{"compound": "CsKTeBr₄I₂", "space_group": "I-4m2, No. 119", "method": "r2SCAN meta-GGA", "remark": "doubtful: the cell and its end members may not have kept one structure", "formation energy referenced to the I4/mmm phases of Cs₂TeBr₄I₂ and K₂TeBr₄I₂ [meV/atom]": 2.731}